Task: estimate the r²SCAN+U+rVV10 result for FeNa4I6F (F-43m, cubic).
Answer: electric field gradient (EFG) V_zz at sodium nuclei -0.95 ×10²¹ V/m², EFG asymmetry parameter η at the Na site 0.00, magnitude of the Na quadrupole coupling constant 2.38 MHz, highest ν_NQR(Na) 1.19 MHz, electric field gradient (EFG) V_zz at iron nuclei -0.06 ×10²¹ V/m² and EFG asymmetry parameter η at the Fe site 0.00

Q: What does r²SCAN+D3(BJ) give for a 2D sheet of Ga2Te5 (Cmc21, orthorhombic) (1L)?
A: The conduction band minimum below the vacuum level is 3.99 eV.

Q: What does r2SCAN meta-GGA give for Y2OS2 (P21/c, monoclinic) (T = 300 K)?
A: The frequency at 50% cumulative lattice thermal conductivity for 100 nm grains is 69 1/cm and the frequency at 90% cumulative lattice thermal conductivity for 100 nm grains is 192 1/cm.

Task: estimate the AMSET (r²SCAN's bands fitted to HSE06's, with spin-orbit coupling) result for GaIn3Zn2O8 (R-3m, rhombohedral) (temperature: 300, bands: hse06, carriers: electrons, doping: 19).
Answer: Seebeck coefficient calculated with AMSET at 300 K and an electron concentration of 10¹⁹ cm⁻³ -114 μV/K, n-type PF_max at 300 K calculated with AMSET 3.6 μW/(cm K²), peak n-type thermoelectric power factor S²σ at 300 K along the most favorable axis, from AMSET 3.7 μW/(cm K²), ratio of the maximum n-type power factor along the best axis to the worst-axis power factor at the same carrier concentration (AMSET, 300 K) 1.0 and peak n-type ZT at 300 K with an assumed lattice thermal conductivity 0.10